Simulation summary

| Crystal | Space group | Method | Result |
|---|---|---|---|
| CuO₈TbW₂ | P1̄ | r2SCAN meta-GGA | electron density of states mass 4.8 m_e; effective density of conduction states at 300 K 2.6e+20 per cm³; distance to the next conduction band 0.27 eV; hole mass 15 m_e; hole density of states mass 15 m_e; effective density of valence states at 300 K 1.5e+21 per cm³ |
| AsClCoO₂ | P2₁/m | r2SCAN+U | electron density of states mass 21 m_e; effective density of conduction states at 300 K 2.4e+21 per cm³; distance to the next conduction band of its spin 0.00 eV; hole mass 2.0 m_e; hole density of states mass 3.1 m_e; effective density of valence states at 300 K 1.4e+20 per cm³ |
| F₆HgTe | P3̄1c | r2SCAN meta-GGA | electron density of states mass 1.7 m_e; effective density of conduction states at 300 K 5.4e+19 per cm³; distance to the next conduction band 0.77 eV; hole mass 1.0 m_e; hole density of states mass 1.6 m_e; effective density of valence states at 300 K 5.2e+19 per cm³ |
| CsO₆PaTe | Imma | r2SCAN meta-GGA | electron density of states mass 2.0 m_e; effective density of conduction states at 300 K 7e+19 per cm³; distance to the next conduction band 0.53 eV; hole mass 3.0 m_e; hole density of states mass 2.5 m_e; effective density of valence states at 300 K 1e+20 per cm³ |
| InSeI | P3m1 | r2SCAN+rVV10 | electron density of states mass 1.7 m_e; effective density of conduction states at 300 K 5.5e+19 per cm³; distance to the next conduction band 3.04 eV; hole mass 0.93 m_e; hole density of states mass 3.4 m_e; effective density of valence states at 300 K 1.6e+20 per cm³ |
| CuPbSe₃Tb | Pnma | r2SCAN meta-GGA | electron density of states mass 2.6 m_e; effective density of conduction states at 300 K 1e+20 per cm³; distance to the next conduction band 0.00 eV; hole mass 1.0 m_e; hole density of states mass 1.2 m_e; effective density of valence states at 300 K 3.4e+19 per cm³ |
| Na2MgH4 | I41/acd | r2SCAN meta-GGA | electron density of states mass 1.7 m_e; effective density of conduction states at 300 K 5.7e+19 per cm³; distance to the next conduction band 0.00 eV; hole mass 1.1 m_e; hole density of states mass 2.9 m_e; effective density of valence states at 300 K 1.3e+20 per cm³ |
| ErHo₂Li₃Se₆ | C2/m | r2SCAN meta-GGA | electron density of states mass 1.2 m_e; effective density of conduction states at 300 K 3.1e+19 per cm³; distance to the next conduction band 0.57 eV; hole mass 0.77 m_e; hole density of states mass 2.2 m_e; effective density of valence states at 300 K 8.2e+19 per cm³ |
| NiO₂₄P₆Ti₄ | R3̄ | r2SCAN+U | electron density of states mass 15 m_e; effective density of conduction states at 300 K 1.5e+21 per cm³; distance to the next conduction band of its spin 0.00 eV; distance to the conduction bottom of the other spin 0.00 eV; hole mass 2.2 m_e; hole density of states mass 2.5 m_e |
| CuMnRbS₂ | I4̄m2 | r2SCAN meta-GGA | electron density of states mass 0.90 m_e; effective density of conduction states at 300 K 2.1e+19 per cm³; distance to the next conduction band of its spin 0.18 eV; hole mass 1.5 m_e; hole density of states mass 3.2 m_e; effective density of valence states at 300 K 1.5e+20 per cm³ |
| EuBi2O4Br | P4/mmm | r2SCAN meta-GGA | electron density of states mass 11 m_e; effective density of conduction states at 300 K 8.8e+20 per cm³; distance to the next conduction band of its spin 0.85 eV; hole mass 5.6 m_e; hole density of states mass 5.7 m_e; effective density of valence states at 300 K 3.4e+20 per cm³ |
| C15H13N3O3 | P-1 | r2SCAN+rVV10 | electron density of states mass 21 m_e; effective density of conduction states at 300 K 2.4e+21 per cm³; distance to the next conduction band 0.10 eV; hole mass 9.9 m_e; hole density of states mass 10 m_e; effective density of valence states at 300 K 7.9e+20 per cm³ |
| CsF₇Lu₂ | Cmmm | r2SCAN meta-GGA | electron density of states mass 0.54 m_e; effective density of conduction states at 300 K 9.8e+18 per cm³; distance to the next conduction band 1.51 eV; hole mass 6.2 m_e; hole density of states mass 12 m_e; effective density of valence states at 300 K 1e+21 per cm³ |
| NaTbP2S6 | P-1 | r2SCAN meta-GGA | electron density of states mass 1.2 m_e; effective density of conduction states at 300 K 3.4e+19 per cm³; distance to the next conduction band 0.33 eV; hole mass 2.1 m_e; hole density of states mass 4.5 m_e; effective density of valence states at 300 K 2.4e+20 per cm³ |
| CaCeFeN3 | P21/m | r2SCAN meta-GGA | electron density of states mass 5.7 m_e; effective density of conduction states at 300 K 3.4e+20 per cm³; distance to the next conduction band of its spin 0.14 eV; hole mass 6.5 m_e; hole density of states mass 5.8 m_e; effective density of valence states at 300 K 3.5e+20 per cm³ |
| NaP₂PtRb | Cmcm | r2SCAN meta-GGA | electron density of states mass 0.34 m_e; effective density of conduction states at 300 K 4.9e+18 per cm³; distance to the next conduction band 0.81 eV; hole mass 0.46 m_e; hole density of states mass 1.7 m_e; effective density of valence states at 300 K 5.4e+19 per cm³ |